First-principles data

formula; space group; system; method; lattice part of the thermal conductivity parallel to c at room temperature (Boltzmann transport theory, HSE06 hybrid DFT) [W/(m·K)]
Be4Se3S; P-43m; temperature: 300; hybrid DFT (HSE06); 70.01